Simulation summary

a-Hf₀.₁₆₆₇Ti₀.₁₆₆₇O₀.₆₆₆₇ by r2SCAN+rVV10 (remark: a learned potential made the glass) => mass per unit volume 6.89 g/cm3
LaAu₂GeSb (P4/nmm) by MACE-MPA-0 (machine-learned potential) => E_f -0.59 eV atom⁻¹
MnTiO₃ (011̄2) (R3̄) on top of AlInN₂ (100) (Pmc2₁) [wurtzite (11-20)] by r2SCAN+rVV10 with HSE06 band edges => band offset VBM(MnTiO₃) − VBM(AlInN₂) -0.03 eV, band offset CBM(MnTiO₃) − CBM(AlInN₂) 0.82 eV
Fm-3m LaMg3(100) on P63/mmc Tb(10-10) by r2SCAN+rVV10 => work of separation 1.83 J/m2, shortest distance across the interface 3.18 Å, contact potential difference Φ(LaMg₃) − Φ(Tb) -0.06 eV
SrMgPd (Pnma) by DFT-r2SCAN => mean interband contribution to Im ε between 800 and 2500 nm 35.7, volume-normalized absorption cross-section of a small spherical particle in water, averaged over λ = 700–1350 nm 5.7 μm² per μm³, volume-normalized absorption cross-section of a small spherical particle in water, averaged over λ = 400–700 nm 29.7 μm² per μm³
W₃Ru (Immm) by DFT-PBEsol => average volume per atom 15.2 Å^3/atom
Ti2V3 (Fmmm) by DFT-HSE06 => E_f 0.10 eV atom⁻¹
α-ferric phosphate by DFT-HSE06 => theoretical band-gap energy 4.25 eV
ZnZr(SO₄)₃ (R3c) by DFT-r2SCAN (remark: has imaginary modes; without LO-TO splitting) => highest optical phonon frequency at Γ 1361 cm⁻¹
V₃FeO₆ (R3) by DFT-HSE06 => maximum atom-resolved spin moment 4.145 μB, mixing energy relative to Fe₂O₃ and V₂O₃ in the R3̄c structure -87.30 meV per atom
NaSr3RuO6 (R-3c) by DFT-r2SCAN => shear modulus μ 60 GPa, Young's modulus E 152 GPa
(112̄1)-oriented hexagonal MnFeP surface by DFT-r2SCAN => γ_surf 1.59 J/m2